We ran r2SCAN+rVV10 on Ra₄Pd (P2/m, #10) and found that its mean Bader effective charge QB of Ra is 0.44 e and its mean Bader effective charge QB of Pd is -1.76 e.
We ran r2SCAN with HSE06 band edges on a P substitutional on Sn in tetragonal rutile SnO₂ (in the growth that favours it most) (remark: further charges may be stable) and found that its formation energy in the +1 charge state with the Fermi level at the valence band maximum is 0.35 eV and its formation energy in the 0 charge state with the Fermi level at the valence band maximum is 3.16 eV.
We ran r²SCAN on TiV₅Mo₄ (P4/mmm, #123) and found that its density is 7.85 g/cm^3.
We ran r²SCAN on ZrTaNb (Imma, #74) and found that its real part of the relative permittivity at 633 nm is 5.8 and its optical dielectric constant (imaginary part, 633 nm) is 30.
When Co2PtPd (P4/mmm) is calculated with SevenNet-0 (machine-learned potential), the arithmetic mean of the Voigt and Reuss shear moduli is 65.53 GPa, the E_Hill is 176.4 GPa, the elastic stiffness coefficient c11 is 235.5 GPa, the elastic stiffness coefficient c12 is 171.0 GPa, the elastic stiffness coefficient c13 is 163.0 GPa and the elastic stiffness coefficient c33 is 258.2 GPa.
We ran Meep, on r2SCAN with the gap of HSE06 on Al₃BN₄ (Cm, #8) and found that its wire grid polarizer contrast ratio at 193 nm is 6.5 dB and its pass-axis transmittance of the wire grid at 193 nm is 55 %.
We ran r²SCAN on Y₃Ir₂In₃ (P-62m, #189) and found that its Y 4d projected DOS at the Fermi level (states/eV per Y atom) is 0.45, its Ir 5d projected DOS at the Fermi level (states/eV per Ir atom) is 0.45, its In 5s projected DOS at the Fermi level (states/eV per In atom) is 0.035 and its In 5p projected DOS at the Fermi level (states/eV per In atom) is 0.55.
We ran r²SCAN on BaCa₂Zn (P4/mmm, #123) and found that its absorption cross section per particle volume (C_abs/V) for a small sphere immersed in water, 400 to 700 nm is 44 μm²/μm³ and its absorption cross section per particle volume (C_abs/V) for a small sphere immersed in water, 700 to 1350 nm is 8.2 μm²/μm³.
We ran r²SCAN on Ba4IrO6 (R-3c) and found that its specific heat c at T = 300 K is 0.291 J g⁻¹ K⁻¹.
We ran r2SCAN+rVV10 on Bi₂Se₃ (P-3m1, #164) and found that its mean Bader effective charge QB of Bi is 1.11 e and its mean Bader effective charge QB of Se is -0.74 e.
When W₂Fe (I4/mcm, #140) is calculated with r²SCAN, the reflectivity for light of wavelength 450 nm is 54 %, the reflectivity for light of wavelength 550 nm is 58 %, the reflectivity for light of wavelength 633 nm is 59 % and the reflectivity for light of wavelength 650 nm is 59 %.
We ran r2SCAN+rVV10 on Ag₂Br₄Cl (C2/m, #12) and found that its V/N is 28 Å³ per atom.
When ordered Rb₀.₅Li₀.₅Br (Immm, #71) (-1.5% uniaxial strain along [100]) is calculated with DD-r2SCANH, the calculated E_gap is 7.3 eV.
When Ba4Cu (Pm-3m) is calculated with HSE06, the lowest zone-center optical phonon frequency (negative if imaginary) is 42.21 1/cm.
When N on S's site in SrSnS3 (Pnma) (site 4c at 0.47 0.25 0.1) is calculated with r2SCAN with HSE06 band edges, the ZPL position for electron capture by a center of charge 0 is 0.91 eV, the mean phonon energy of the q → q − 1 electron-capture transition with q = 0 is 28 meV and the classical CC-diagram barrier to nonradiative electron trapping by a defect of charge 0 is 0.06 eV.
We ran r²SCAN on Sc₃MgSi (Cmce, #64) (remark: the magnetic order is undecided) and found that its total magnetic moment per atom is 0.0 Bohr magnetons per atom.
We ran HSE06+BSE on InVO4 (Cmcm) and found that its electron–hole binding energy of the lowest direct excitonic state is 1.049 eV, its energy of the first bright exciton is 3.745 eV and its refractive index at 589 nm including excitonic effects is 2.104.
When Ti₆MoAl₃ (P2₁/m, #11) is calculated with r²SCAN, the total magnetic moment per atom is 0.0 Bohr magnetons per atom.
We ran r²SCAN on MgMnCu4Zn2 (P4/mmm) (remark: metallic, and in good metals electrons carry most of the heat) and found that its K/G is 3.03, its longitudinal acoustic velocity is 4.67 km/s, its speed of sound (transverse waves) is 2.24 km/s, its vm is 2.51 km/s, its Debye temperature θD is 317 K and its minimum lattice thermal conductivity κ_min is 0.91 W/mK.
When Rb₃AgPb₂F₉ (P-3m1, #164) is calculated with r²SCAN, the DOS at the Fermi level is 0.16 per eV per atom.
When Y₂Rh₂Pd (P4/mbm, #127) is calculated with r²SCAN, the lightness in the CIE L*a*b* color space is 81, the CIE a* is 1, the b* value is -1 and the CIELAB chroma C* is 1.
When the (201) facet of Ba₂₄IrO(BO₂)(BO₃)₇P₇ (Cm, #8) is calculated with r²SCAN (remark: may be polar), the surface energy is 0.6 J/m².
When chalcopyrite MgSiP2 (I-42d) (-2.25% uniaxial strain along [001]) is calculated with HSE06, the calculated smallest valence-to-conduction band gap at the same k-point is 1.871 eV. Measurements on unstrained MgSiP2 (chalcopyrite, I-42d) find a band gap of 2.03 eV (298 K, pseudodirect, E perpendicular to c, photoconductivity).
We ran Stillinger-Weber (force field) on ordered CdS₀.₂₅Se₀.₇₅ (Pm, #6) (-1.6% biaxial strain in the (001) plane) and found that its strain energy is 4.926 meV atom⁻¹ and its half-trace of the in-plane stress tensor (compression negative) is -1.876 GPa.
When perovskite DyCoO₃ is calculated with r2SCAN+U (remark: without LO-TO splitting), the maximum zone-center phonon frequency (no LO-TO splitting) is 686 1/cm.
We ran MACE-MPA-0 (machine-learned potential) on Y4AlSb5 (I4/m) and found that its bulk elastic modulus is 49 GPa.
We ran rVV10 on alpha-O (C2/m, #12) (at 4.5 GPa) and found that its total magnetic moment per atom is 1.0 Bohr magnetons per atom.
When SrPt2Ge2 (P4/nmm) is calculated with r²SCAN, the mean Bader effective charge QB of Sr is 1.43 e, the mean Bader effective charge QB of Pt is -1.04 e and the mean Bader effective charge QB of Ge is 0.32 e.
We ran r2SCAN with spin–orbit coupling on GaSiTe (R-3m) (remark: The undoped crystal's own electrons and holes change the coefficient by 10 μV/K or more up to 10¹⁸ per cm³ at 900 K, and the second set's often at heavier doping and lower temperature too. Those values hang on the gap, and on giving electrons and holes the same relaxation time. r2SCAN usually makes a gap too narrow. HSE06 gives these bands a gap of 1.08 eV) and found that its σa/τ (undoped, 600 K) is 0.0036 ×10¹⁸ per Ω m s, its σa/τ (undoped, 900 K) is 0.076 ×10¹⁸ per Ω m s, its intrinsic c-axis conductivity per unit relaxation time (σc/τ) at T = 600 K is 0.0070 ×10¹⁸ per Ω m s and its intrinsic c-axis conductivity per unit relaxation time (σc/τ) at T = 900 K is 0.13 ×10¹⁸ per Ω m s.
We ran HISS on the (10-10) facet of YCuIn (P-62m, #189) (19.3 Å film) (remark: doubtful) and found that its density of states N(E) averaged over approximately EF ± 0.2 eV is 0.459 states/eV per atom.
We ran r²SCAN on Zr₂ON₂ (P1, #1) (remark: without LO-TO splitting) and found that its maximum zone-center phonon frequency (no LO-TO splitting) is 764 1/cm.
When Ba₈SbP₃I₄ (R-3m, #166) is calculated with r2SCAN+rVV10, the E_hull is 11 meV atom⁻¹, the cohesive energy per atom is 4.01 eV atom⁻¹, the density is 4.58 g/cm^3 and the SOC-corrected formation energy is -1.683 eV atom⁻¹.